Calculated properties

Crystal  Space group  System  Functional  Remark  Density of states N(E) averaged over approximately E_F ± 0.4 eV [states/eV per atom]
orthorhombic ZrAuAl  #38  -  mBEEF  doubtful: the cells may differ in a second way, such as a distortion that only some of them made, so their differences needn't come from the stated change  0.576
TiTaPtS6  P1  -  r2SCAN+D3(BJ)  doubtful: the cells may differ in a second way, such as a distortion that only some of them made, so their differences needn't come from the stated change  0.417
WRu2Zn  Fm-3m  -  HSE06  -  0.075
tetragonal AgGa6  #123  point defect V_Ga^{×} (8-fold site), 28 atoms per supercell  LDA  -  0.388